Calculated properties

[r2SCAN+U] Cr2OCl2 in Fddd, No. 70: conventional cell volume (Z = 8) = 755.2 Å³, volume per atom = 18.88 Å³
[r2SCAN] perovskite zinc metagermanate in Pnma, No. 62: conventional cell volume = 185.2 Å³, number of formula units Z = 4, volume per atom = 9.260 Å³
[MACE-MPA-0 (machine-learned potential)] WCo5 in Pmmm: conventional cell volume = 69.77 Å³, number of formula units Z = 1
[LDA] Y2GeBr2 in P-3m1: conventional cell volume (Z = 1) = 134.4 Å³
[r2SCAN+U] rubidium manganese gallium oxide RbMnGa2O5 in Ama2, No. 40: conventional cell volume = 554.8 Å³, number of atoms in the cell = 36
[PBE+U] cesium rubidium manganese fluoride Cs2RbMn2F9 in P63/mmc, No. 194: conventional cell volume = 536.2 Å³, number of atoms in the cell = 28
[r2SCAN+D3(BJ)-ATM] W-Al compound WAl3 in Pmm2, No. 25: conventional cell volume (Z = 1) = 60.09 Å³, volume per atom = 15.02 Å³
[r2SCAN+rVV10] strontium calcium iodide Sr2CaI6 in P42/mnm, No. 136: conventional cell volume (Z = 2) = 824.6 Å³